Simulation summary

DFT-r2SCAN predicts that ZrRh6Ge4 [P-6m2] has a mean Bader effective charge QB of Zr of 1.78 e, a mean Bader effective charge QB of Rh of -0.50 e and a mean Bader effective charge QB of Ge of 0.30 e.